Task: estimate the rVV10 result for Zr2VSe6 [R-3].
Answer: unit cell volume (hexagonal axes, 27 atoms) 654.4 Å³

Task: estimate the r²SCAN result for CaPtZn2 [Cmcm].
Answer: unit cell volume 301.8 Å³ and number of atoms in the cell 16

Task: estimate the PET-MAD-S 1.6 (machine-learned potential) result for Li4NBr [R-3m].
Answer: unit cell volume (hexagonal axes) 247.4 Å³ and number of formula units Z 3

Task: estimate the r2SCAN+rVV10 result for Ni8Ge [I4/mmm].
Answer: unit cell volume 191.7 Å³ and number of formula units Z 2

Q: What does PBEsol give for AlB5N3P3 [Cm]?
A: The unit cell volume (Z = 2) is 224.2 Å³.

Q: What does HSE06+D3(BJ) give for InSbSe3 [P2_1/m]?
A: The unit cell volume (Z = 2) is 250.5 Å³.

Q: What does r2SCAN+rVV10 give for Rb2PtC2 [P-3m1]?
A: The unit cell volume (Z = 1) is 128.2 Å³.

Task: estimate the vdW-DF2 result for NbTi5C2N2 [C2].
Answer: unit cell volume 251.0 Å³ and number of atoms in the cell 20

Q: What does PBEsol give for KLi3PbO4 [P-1]?
A: The unit cell volume is 221.3 Å³, the number of atoms in the cell is 18 and the volume per atom is 12.29 Å³.

Task: estimate the SevenNet-0 (machine-learned potential) result for ScPb2BiO6 [Amm2].
Answer: unit cell volume 307.1 Å³, number of atoms in the cell 20 and volume per atom 15.36 Å³

Q: What does LDA+U give for SrPbTiSnO6 [Pmmm]?
A: The unit cell volume (10 atoms) is 125.9 Å³.

Task: estimate the vdW-DF-C09 result for ScZnGe [P-62m].
Answer: unit cell volume 153.7 Å³ and number of formula units Z 3

Task: estimate the HSE06 result for AgTi4 [I4/mmm].
Answer: unit cell volume (10 atoms) 172.5 Å³

Task: estimate the SevenNet-l3i5 (machine-learned potential) result for W2GeSiO8 [Cmm2].
Answer: unit cell volume (24 atoms) 253.7 Å³

Task: estimate the r²SCAN result for LaCu2SnSb [P4/nmm].
Answer: unit cell volume 215.1 Å³ and number of formula units Z 2

Task: estimate the r²SCAN result for Mg2SnSiAs4 [I-4].
Answer: unit cell volume 407.2 Å³, number of formula units Z 2 and volume per atom 25.45 Å³

Q: What does r²SCAN give for BaAl3Ge [P4/mmm]?
A: The unit cell volume (10 atoms) is 236.1 Å³.

Task: estimate the r²SCAN result for LaNbSi [P4/nmm].
Answer: unit cell volume (6 atoms) 140.4 Å³

Task: estimate the MACE-MPA-0 (machine-learned potential) result for InGaAs2 [Pmn2_1].
Answer: unit cell volume (8 atoms) 213.4 Å³

Task: estimate the LDA result for Sr2BrCl2I [P-6m2].
Answer: unit cell volume (6 atoms) 245.9 Å³

Task: estimate the MACE-MPA-0 (machine-learned potential) result for SrMgC2O6 [R-3].
Answer: unit cell volume (hexagonal axes, 30 atoms) 357.1 Å³ and volume per atom 11.90 Å³

Task: estimate the LDA result for Au2In3Sn [P-4m2].
Answer: unit cell volume (6 atoms) 138.1 Å³ and volume per atom 23.02 Å³

Q: What does r²SCAN give for MgAl4Ti5N10 [P3m1]?
A: The unit cell volume is 202.2 Å³ and the number of formula units Z is 1.

Q: What does MACE-MPA-0 (machine-learned potential) give for CaY2GaO [P4/mmm]?
A: The unit cell volume is 105.8 Å³ and the number of atoms in the cell is 5.